{"compound": "VTiCrSe4", "space_group": "Cm, #8", "system": "evaluated at temperature T = 600 K", "method": "r2SCAN", "lattice thermal conductivity along the a axis within a single 100 nm grain [W/(m·K)]": 2.0, "lattice thermal conductivity κ_L of an individual 100 nm crystallite along the b axis [W/(m·K)]": 2.8, "c-axis κ_ph within one 100 nm crystallite [W/(m·K)]": 2.2}
{"compound": "CdLi2GeO4", "space_group": "Pmn21, #31", "system": "evaluated at temperature T = 600 K", "method": "r2SCAN", "lattice thermal conductivity along the a axis within a single 100 nm grain [W/(m·K)]": 3.7, "lattice thermal conductivity κ_L of an individual 100 nm crystallite along the b axis [W/(m·K)]": 1.6, "c-axis κ_ph within one 100 nm crystallite [W/(m·K)]": 2.2}
{"compound": "BeMgSi2P4", "space_group": "I-4, #82", "system": "evaluated at temperature T = 600 K", "method": "r2SCAN", "lattice thermal conductivity along the a axis within a single 100 nm grain [W/(m·K)]": 9.0, "lattice thermal conductivity κ_L of an individual 100 nm crystallite along the b axis [W/(m·K)]": 9.0, "c-axis κ_ph within one 100 nm crystallite [W/(m·K)]": 8.0}
{"compound": "BiMn3B4O12", "space_group": "C2, #5", "system": "evaluated at temperature T = 600 K", "method": "r²SCAN+U", "lattice thermal conductivity along the a axis within a single 100 nm grain [W/(m·K)]": 2.5, "lattice thermal conductivity κ_L of an individual 100 nm crystallite along the b axis [W/(m·K)]": 3.0, "c-axis κ_ph within one 100 nm crystallite [W/(m·K)]": 1.5}
{"compound": "CrMnRb2S4", "space_group": "Fddd, #70", "system": "evaluated at temperature T = 300 K", "method": "r²SCAN+rVV10", "lattice thermal conductivity along the a axis within a single 100 nm grain [W/(m·K)]": 1.7, "lattice thermal conductivity κ_L of an individual 100 nm crystallite along the b axis [W/(m·K)]": 0.48, "c-axis κ_ph within one 100 nm crystallite [W/(m·K)]": 0.36}
{"compound": "MgIn2TiO6", "space_group": "R3", "system": "at 600 K", "method": "r2SCAN", "lattice thermal conductivity along the a axis within a single 100 nm grain [W/(m·K)]": 3.0, "lattice thermal conductivity κ_L of an individual 100 nm crystallite along the b axis [W/(m·K)]": 3.0, "c-axis κ_ph within one 100 nm crystallite [W/(m·K)]": 2.8}
{"compound": "Ba3Sb2S7", "space_group": "C2/c", "system": "at 300 K", "method": "r²SCAN+rVV10", "lattice thermal conductivity along the a axis within a single 100 nm grain [W/(m·K)]": 0.77, "lattice thermal conductivity κ_L of an individual 100 nm crystallite along the b axis [W/(m·K)]": 0.77, "c-axis κ_ph within one 100 nm crystallite [W/(m·K)]": 0.83}
{"compound": "TiScSbO6", "space_group": "P-31c, #163", "system": "evaluated at temperature T = 600 K", "method": "r2SCAN", "lattice thermal conductivity along the a axis within a single 100 nm grain [W/(m·K)]": 3.1, "lattice thermal conductivity κ_L of an individual 100 nm crystallite along the b axis [W/(m·K)]": 3.1, "c-axis κ_ph within one 100 nm crystallite [W/(m·K)]": 2.6}
{"compound": "InYSe3", "space_group": "P3m1, #156", "system": "evaluated at temperature T = 600 K", "method": "r²SCAN+rVV10", "lattice thermal conductivity along the a axis within a single 100 nm grain [W/(m·K)]": 2.8, "lattice thermal conductivity κ_L of an individual 100 nm crystallite along the b axis [W/(m·K)]": 2.8, "c-axis κ_ph within one 100 nm crystallite [W/(m·K)]": 0.45}
{"compound": "ZrMgBi2O6", "space_group": "R3, #146", "system": "evaluated at temperature T = 300 K", "method": "r2SCAN", "lattice thermal conductivity along the a axis within a single 100 nm grain [W/(m·K)]": 1.9, "lattice thermal conductivity κ_L of an individual 100 nm crystallite along the b axis [W/(m·K)]": 1.9, "c-axis κ_ph within one 100 nm crystallite [W/(m·K)]": 1.8}
{"compound": "SnBeN2", "space_group": "Pna21, #33", "system": "evaluated at temperature T = 600 K", "method": "r2SCAN", "lattice thermal conductivity along the a axis within a single 100 nm grain [W/(m·K)]": 4.7, "lattice thermal conductivity κ_L of an individual 100 nm crystallite along the b axis [W/(m·K)]": 5.4, "c-axis κ_ph within one 100 nm crystallite [W/(m·K)]": 5.5}
{"compound": "BiAgBaS3", "space_group": "P21/m, #11", "system": "evaluated at temperature T = 300 K", "method": "r²SCAN+rVV10", "lattice thermal conductivity along the a axis within a single 100 nm grain [W/(m·K)]": 0.60, "lattice thermal conductivity κ_L of an individual 100 nm crystallite along the b axis [W/(m·K)]": 1.1, "c-axis κ_ph within one 100 nm crystallite [W/(m·K)]": 0.66}
{"compound": "GaCdSbS", "space_group": "R3m, #160", "system": "evaluated at temperature T = 300 K", "method": "r²SCAN+rVV10", "lattice thermal conductivity along the a axis within a single 100 nm grain [W/(m·K)]": 5.9, "lattice thermal conductivity κ_L of an individual 100 nm crystallite along the b axis [W/(m·K)]": 5.9, "c-axis κ_ph within one 100 nm crystallite [W/(m·K)]": 4.2}
{"compound": "AgInSe2O8", "space_group": "C2/m, #12", "system": "evaluated at temperature T = 300 K", "method": "r2SCAN", "lattice thermal conductivity along the a axis within a single 100 nm grain [W/(m·K)]": 0.85, "lattice thermal conductivity κ_L of an individual 100 nm crystallite along the b axis [W/(m·K)]": 1.5, "c-axis κ_ph within one 100 nm crystallite [W/(m·K)]": 0.74}
{"compound": "AgCoRhF6", "space_group": "P312", "system": "at 600 K", "method": "r²SCAN+U", "lattice thermal conductivity along the a axis within a single 100 nm grain [W/(m·K)]": 1.3, "lattice thermal conductivity κ_L of an individual 100 nm crystallite along the b axis [W/(m·K)]": 1.3, "c-axis κ_ph within one 100 nm crystallite [W/(m·K)]": 0.58}
{"compound": "Dy3GaS6", "space_group": "Cmc21", "system": "at 600 K", "method": "r2SCAN", "lattice thermal conductivity along the a axis within a single 100 nm grain [W/(m·K)]": 1.3, "lattice thermal conductivity κ_L of an individual 100 nm crystallite along the b axis [W/(m·K)]": 1.1, "c-axis κ_ph within one 100 nm crystallite [W/(m·K)]": 1.4}
{"compound": "Zn5Se4S", "space_group": "R3m, #160", "system": "evaluated at temperature T = 300 K", "method": "r2SCAN", "lattice thermal conductivity along the a axis within a single 100 nm grain [W/(m·K)]": 6.8, "lattice thermal conductivity κ_L of an individual 100 nm crystallite along the b axis [W/(m·K)]": 6.8, "c-axis κ_ph within one 100 nm crystallite [W/(m·K)]": 4.5}
{"compound": "LuTa7O19", "space_group": "P-6c2", "system": "at 300 K", "method": "r2SCAN", "lattice thermal conductivity along the a axis within a single 100 nm grain [W/(m·K)]": 1.3, "lattice thermal conductivity κ_L of an individual 100 nm crystallite along the b axis [W/(m·K)]": 1.3, "c-axis κ_ph within one 100 nm crystallite [W/(m·K)]": 2.2}
{"compound": "GaInNiF6", "space_group": "P312, #149", "system": "evaluated at temperature T = 300 K", "method": "r²SCAN+U", "lattice thermal conductivity along the a axis within a single 100 nm grain [W/(m·K)]": 1.6, "lattice thermal conductivity κ_L of an individual 100 nm crystallite along the b axis [W/(m·K)]": 1.6, "c-axis κ_ph within one 100 nm crystallite [W/(m·K)]": 0.41}
{"compound": "Cd2Na14O9", "space_group": "P-3, #147", "system": "evaluated at temperature T = 300 K", "method": "r2SCAN", "lattice thermal conductivity along the a axis within a single 100 nm grain [W/(m·K)]": 1.9, "lattice thermal conductivity κ_L of an individual 100 nm crystallite along the b axis [W/(m·K)]": 1.9, "c-axis κ_ph within one 100 nm crystallite [W/(m·K)]": 1.8}
{"compound": "Zn2Ge2AsP3", "space_group": "C2, #5", "system": "evaluated at temperature T = 300 K", "method": "r2SCAN", "lattice thermal conductivity along the a axis within a single 100 nm grain [W/(m·K)]": 8.2, "lattice thermal conductivity κ_L of an individual 100 nm crystallite along the b axis [W/(m·K)]": 8.4, "c-axis κ_ph within one 100 nm crystallite [W/(m·K)]": 8.8}
{"compound": "cuspidine (Ca4Si2O7F2)", "system": "evaluated at temperature T = 300 K", "method": "r2SCAN", "lattice thermal conductivity along the a axis within a single 100 nm grain [W/(m·K)]": 1.6, "lattice thermal conductivity κ_L of an individual 100 nm crystallite along the b axis [W/(m·K)]": 1.4, "c-axis κ_ph within one 100 nm crystallite [W/(m·K)]": 1.5}
{"compound": "TaSr2Na3O6", "space_group": "C2/m, #12", "system": "evaluated at temperature T = 600 K", "method": "r2SCAN", "lattice thermal conductivity along the a axis within a single 100 nm grain [W/(m·K)]": 2.2, "lattice thermal conductivity κ_L of an individual 100 nm crystallite along the b axis [W/(m·K)]": 1.8, "c-axis κ_ph within one 100 nm crystallite [W/(m·K)]": 1.6}